First-principles data

r²SCAN gives PbPt(PO4)2 (C2/m) a hole mass along the b-axis of 2.0 m₀ and a mh* along a of 3.2 m₀. r²SCAN gives hexagonal Rb6Si10O23 (P-62m) an ab-plane effective electron mass of 0.49 m₀ and an electron effective mass along c of 0.52 m₀. HSE06 predicts that Zn(Si)-Bi(Si) in c-Si (remark: shallow levels aren't counted) has a highest charge state in which the defect is stable of 0 e and a min. stable charge state of -1 e. r²SCAN predicts that tetragonal SrSc4In5 (P4/mmm) has a spectral width of the hyperbolic regime of 0.02 eV and an interband ε2 averaged over 800–2500 nm of 36. r2SCAN+rVV10 gives tetragonal RbBCl4 (P-421c) an E_hull of 15 meV/atom, an atomization energy per atom of 3.67 eV atom⁻¹ and a D_calc of 2.42 g/cc. r²SCAN predicts that SrMg2Zn2 (C2/m) has a λ at the reflectance dip of 530 nm and a reflectance R(λ_dip) of 59 %. r²SCAN predicts that tetragonal Sc3VO (P4/mmm) has a second-highest principal plasma energy divided by the highest of 1, a solar absorptivity of a planar surface of 53 %, a light transmittance τv of a layer of thickness 200 nm under daylight illumination of 0.00 %, a plasmonic quality factor −ε1/ε2 at 555 nm of 0.00, a reflectance at 555 nm of 48 % and a polarization contrast in reflectance at 555 nm of 2 points. r²SCAN predicts that YAl2Sn (P4/mmm) has an imaginary part of the interband dielectric function at 3 eV of 14 and an imaginary part of the interband dielectric function at 5 eV of 7.7.